Simulation summary

orthorhombic LuPdGa intermetallic (space group No. 62), (210) facet
functional: the study of a molecule's splitting in DFT (r²SCAN, on a path from the gas that only a learned potential relaxed)
remark: on (210)
kinetic barrier to dissociative adsorption of H2S gas with the r2SCAN meta-GGA: 0.00 eV